TlSbO$_3$ in P$\bar{3}$1c, no. 163 by r2SCAN+rVV10 -> exfoliation energy normalised by in-plane area 17.0 meV Å⁻²
NbSeCl in P-3m1 by vdW-DF-cx -> exfoliation energy normalised by in-plane area 20.7 meV Å⁻²
1T-zirconium ditelluride in P$\bar{3}$m1, no. 164 by r2SCAN+rVV10 -> exfoliation energy normalised by in-plane area 21.0 meV Å⁻², exfoliation energy per unit area without the van der Waals term 5.5 meV Å⁻²
PtTe2 in P-3m1 by r2SCAN+rVV10 -> exfoliation energy normalised by in-plane area 26.3 meV Å⁻²